First-principles data

Calculations on tetragonal BiGaPd$_{2}$Zr$_{2}$ (P-4m2, tetragonal) with r2SCAN yield an energy of formation of -0.69 eV/atom. Calculations on trigonal phosphoryl fluoride (P-3m1, trigonal) with r2SCAN+rVV10 yield an energy of formation of -2.67 eV/atom. With MACE-MPA-0 (machine-learned potential), we obtain for rhombohedral zinc germanium nitride (R-3m, rhombohedral) an energy of formation of 0.20 eV/atom. With r2SCAN, we obtain for cubic Ni$_{3}$CdO$_{4}$ (Pm-3n, cubic) an energy of formation of -1.04 eV/atom.